Calculations on monoclinic VNi2Te6 (C2/m) with rVV10 yield a shortest bond length from Te to its first coordination sphere of 2.583 Å and a largest Te–ligand distance in the first coordination shell of 2.759 Å.